Simulation summary

Task: estimate the LDA result for CoITe [No. 59].
Answer: cell volume 150.3 Å³ and number of atoms in the cell 6